First-principles data

Formula; Space group; System; Functional; Remark; Result
Re3GeAs6; I4/mmm; (211) surface plane; the study of a molecule's splitting in DFT (r²SCAN, on a path from the gas that only a learned potential relaxed); on (211); r2SCAN activation energy for H2 dissociation from the gas phase 0 eV
In24Ra28OSe19; Cm; (001) surface plane; r2SCAN; on the Ra side of (001), next to In and Ra; "r2SCAN activation energy for H2 dissociation from the gas phase 0.7 eV; r2SCAN saddle-point energy for H2 dissociation 0.70 eV; r2SCAN final-state (FS) energy of H2 split into neighbouring adsorbates 0.30 eV"
AlAgS2; Pna21; (010) surface plane; r2SCAN; on (010), next to Al and S; "r2SCAN activation energy for H2 dissociation from the gas phase 0.95 eV; r2SCAN H2* dissociation barrier 1.04 eV; r2SCAN saddle-point energy for H2 dissociation 0.95 eV; r2SCAN final-state (FS) energy of H2 split into neighbouring adsorbates 0.01 eV"
Bi2Tl4Cs; Cmmm; (110) surface plane; r2SCAN; on (110), next to Bi, Cs and Tl; "r2SCAN activation energy for H2 dissociation from the gas phase 1.36 eV; r2SCAN final-state (FS) energy of H2 split into neighbouring adsorbates 1.22 eV; r2SCAN saddle-point energy for H2 dissociation 1.36 eV"
α-Ca; -; (111) surface plane; r2SCAN; on (111); "r2SCAN activation energy for H2 dissociation from the gas phase 0.094 eV; r2SCAN saddle-point energy for H2 dissociation 0.09 eV; r2SCAN final-state (FS) energy of H2 split into neighbouring adsorbates -1.71 eV"